{"formula": "BeRbI3", "sg": "C2/m, #12", "xc": "r2SCAN+rVV10", "unit cell volume (Z = 4) [Å³]": 750.0}
{"formula": "MnVB", "sg": "Cmcm, #63", "xc": "r²SCAN", "unit cell volume [Å³]": 126.4, "number of atoms in the cell": 12}
{"formula": "BeCd2Te3", "sg": "P6_1, #169", "xc": "r2SCAN+rVV10", "unit-cell volume (Z = 6) [Å³]": 1076}
{"formula": "Pb3Se2Te", "sg": "I4/mmm, #139", "xc": "PET-OMat-S (machine-learned potential)", "volume of the conventional unit cell [Å³]": 383.4, "number of atoms in the cell": 12, "volume per atom [Å³]": 31.95}
{"formula": "Sn2Hg2Ag3CuS4Se4", "sg": "P1, #1", "xc": "r²SCAN", "unit cell volume (Z = 1) [Å³]": 407.1}
{"formula": "Mo5W3N8", "sg": "Cm, #8", "xc": "r²SCAN", "unit-cell volume [Å³]": 325.3, "number of formula units Z": 2}
{"formula": "G-type lanthanum disilicate", "xc": "HSE", "unit cell volume (44 atoms) [Å³]": 634.0}
{"formula": "AlTaCu2", "sg": "C2/m, #12", "xc": "r²SCAN", "unit cell volume [Å³]": 1100, "number of atoms in the cell": 80}
{"formula": "Sn4Cu3", "sg": "C2/m, #12", "xc": "r²SCAN", "cell volume (14 atoms) [Å³]": 275.5}
{"formula": "β-molybdenum monoboride", "sg": "Cmcm, #63", "xc": "r2SCAN+D3(BJ)-ATM", "cell volume [Å³]": 81.87, "number of atoms in the cell": 8}
{"formula": "YSe2 (yttrium diselenide)", "sg": "C2/m, #12", "xc": "r²SCAN", "volume of the conventional unit cell (12 atoms) [Å³]": 338.2}
{"formula": "BeFe2Ge2", "sg": "Pnma, #62", "xc": "r²SCAN", "unit cell volume [Å³]": 247.2, "number of atoms in the cell": 20}